crystal & symmetry & case & theory & result & measured \\
\hline
Rh$_{2}$TiGa & Fm$\bar{3}$m & - & r2SCAN & theoretical density 9.56 g/cc; energy of cohesion 5.52 eV/atom; electronic density of states at the Fermi level N(E$_{F}$) 0.73 per eV per atom & - \\
Re$_{4}$Os$_{3}$B$_{3}$ & P6$_{3}$mc & - & r2SCAN & theoretical density 18.97 g/cc; energy of cohesion 7.41 eV/atom; electronic density of states at the Fermi level N(E$_{F}$) 0.58 per eV per atom & - \\
LiCrSnO$_{4}$ & Imma & - & r2SCAN & theoretical density 5.12 g/cc; E$_{hull}$ (compound itself excluded from the hull) 36 meV atom⁻¹; energy of cohesion 4.96 eV/atom & - \\
Cs$_{2}$KAlP$_{2}$ & Ibam & - & r2SCAN+rVV10 & theoretical density 3.47 g/cc; energy of cohesion 2.89 eV/atom & - \\
NiZrSe$_{2}$ & P2$_{1}$/m & ISPIN = 1 & r2SCAN+rVV10 & theoretical density 6.62 g/cc; energy of cohesion 5.19 eV/atom; electronic density of states at the Fermi level N(E$_{F}$) 0.116 per eV per atom & - \\
Rh$_{4}$B$_{3}$ & Pnma & - & r2SCAN & theoretical density 10.02 g/cc; E$_{hull}$ (compound itself excluded from the hull) 153 meV atom⁻¹; energy of cohesion 6.01 eV/atom; electronic density of states at the Fermi level N(E$_{F}$) 0.60 per eV per atom & - \\
delta-aluminium oxyhydroxide & Pmn2$_{1}$ & - & r2SCAN+D4 & theoretical density 3.56 g/cc; E$_{hull}$ (compound itself excluded from the hull) 24 meV atom⁻¹ & density 3.533 g/cm³ (δ) \\
CsTlPo$_{2}$ & I4/mcm & - & r2SCAN+rVV10 & theoretical density 7.55 g/cc; E$_{hull}$ (compound itself excluded from the hull) 48 meV atom⁻¹; energy of cohesion 2.57 eV/atom & - \\